Calculated properties

| formula | symmetry | functional | result |
|---|---|---|---|
| KNa5(O2)3 | Amm2 | r²SCAN | cell volume 314.4 Å³; number of formula units Z 2 |
| Ba2Hg | I4/mmm, No. 139 | rev-vdW-DF2 | cell volume (Z = 2) 270.0 Å³ |
| Ba7Ta3O15 | P1, No. 1 | r²SCAN | cell volume 831.0 Å³; number of formula units Z 2; volume per atom 16.62 Å³ |
| LaMgCu2 | P63/mmc | r²SCAN | cell volume 166.9 Å³; number of atoms in the cell 8 |
| Au2Te2S | C2/m | r2SCAN+SOC | cell volume 566.1 Å³; number of formula units Z 4 |
| Ga2Te5 | I4/m, No. 87 | HSE06+D3 | cell volume (Z = 2) 404.3 Å³; volume per atom 28.88 Å³ |
| Cd5S4Te | I-4m2, No. 119 | PET-OMat-S (machine-learned potential) | cell volume 560.1 Å³; number of atoms in the cell 20 |
| Na2FeScS4 | P2/m, No. 10 | r²SCAN | cell volume (8 atoms) 154.1 Å³; volume per atom 19.26 Å³ |
| HfSnO4 | Cmmm, No. 65 | GGA-PBE | cell volume (12 atoms) 152.6 Å³ |
| Mg2Pt | C2/c, No. 15 | HISS | cell volume (Z = 4) 201.0 Å³; volume per atom 16.75 Å³ |
| Zr13Re2 | I4/m, No. 87 | r²SCAN | cell volume (Z = 2) 655.8 Å³; volume per atom 21.86 Å³ |
| GeSb2S2Te2 | Cm | GGA-PBEsol | cell volume (Z = 4) 784.3 Å³ |